orthorhombic GaSbO4 (#65) was studied in r2SCAN meta-GGA, where its total magnetic moment per formula unit equals 0.00 μB.

orthorhombic Sc11Cu4Zn9 intermetallic (#65) was studied in r2SCAN meta-GGA, where its total magnetic moment per formula unit equals 0.00 μB.

monoclinic nickel platinum silicide (NiPt3Si4) (#11) was studied in DFT (PBEsol), where its total magnetic moment per formula unit equals 0.00 μB.

tetragonal hafnium tantalum silicide (HfTaSi) (#139) was studied in r2SCAN meta-GGA, where its total magnetic moment per formula unit equals 0.00 μB.

Within DFT (PBEsol), orthorhombic FePd2 intermetallic (#62) is found to have a total magnetic moment per formula unit of 3.76 μB.

Within r2SCAN meta-GGA, orthorhombic cadmium cobalt oxide (CdCoO2) (#55) is found to have a total magnetic moment per formula unit of 0.00 μB.

Within DFT (PBE), orthorhombic dysprosium nickel boride (DyNiB4) (#74) (remark: 4f moments left out) is found to have a total magnetic moment per formula unit of 0.00 μB.

tetragonal FeSrBa4Sb2O12 (#139) was studied in r2SCAN+U, where its total magnetic moment per formula unit equals 0.00 μB.

Within BLYP, trigonal CrW2Si2C5 (#156) (remark: another spin order may be lower) is found to have a total magnetic moment per formula unit of 1.38 μB.

Within r2SCAN meta-GGA, cubic TlSbF6 (#225) is found to have a total magnetic moment per formula unit of 0.00 μB.

rhombohedral Sr2Pt9Au8 intermetallic (#166) was studied in r2SCAN meta-GGA, where its total magnetic moment per formula unit equals 0.00 μB.

tetragonal Fe4Pt5Ni7 intermetallic (#115) was studied in DFT (PBEsol) (remark: another spin order may be lower), where its total magnetic moment per formula unit equals 18.78 μB.

Within r2SCAN meta-GGA, Ti5FeSn3 (Pbcm) is found to have a total magnetic moment per formula unit of 0.00 μB.

Within LDA+SOC, FeCuPd8Pt (Cm) (remark: another spin order may be lower) is found to have a total magnetic moment per formula unit of 4.91 μB.

cubic InPo (#221) was studied in r2SCAN+rVV10, where its total magnetic moment per formula unit equals 0.00 μB.

Within HSE06 hybrid DFT, orthorhombic zinc aluminum oxide (Zn5Al18O32) (#35) is found to have a total magnetic moment per formula unit of 0.00 μB.

Within r2SCAN+rVV10, CaBr2 (Pbcn) is found to have a total magnetic moment per formula unit of 0.00 μB.

monoclinic Mg2Co3Ga5 intermetallic (#15) was studied in r2SCAN meta-GGA, where its total magnetic moment per formula unit equals 0.00 μB.

monoclinic NpPO4 (#14) was studied in r2SCAN meta-GGA, where its total magnetic moment per formula unit equals 0.00 μB.

Within WC, tetragonal FePt2Cu intermetallic (#123) (remark: not the ground state) is found to have a total magnetic moment per formula unit of 3.93 μB.

tetragonal EuLi2GeS4 (#121) was studied in BLYP (remark: in its own antiferromagnetic order), where its total magnetic moment per formula unit equals 0.00 μB.

cubic rubidium lithium aluminum fluoride (Rb2LiAlF6) (#225) was studied in r2SCAN meta-GGA, where its total magnetic moment per formula unit equals 0.00 μB.

Within DFT-LDA, tetragonal ScTiAu2 intermetallic (#123) (remark: another spin order may be lower) is found to have a total magnetic moment per formula unit of 0.78 μB.

orthorhombic bismuth cobalt gallium oxide (BiCo2GaO5) (#63) was studied in HSE06+D3, where its total magnetic moment per formula unit equals 0.00 μB.